At the r2SCAN+rVV10 level, Sr4Se3 (space group No. 166) shows a plasma frequency of 1.09 eV, a rms Fermi velocity of 2.78 ×10⁵ m/s, a resistivity times mean free path of 120 ×10⁻¹⁶ Ω m², a lowest plasma frequency of 0.51 eV, a highest plasma frequency of 1.29 eV and a resistivity times mean free path along best axis of 86.6 ×10⁻¹⁶ Ω m².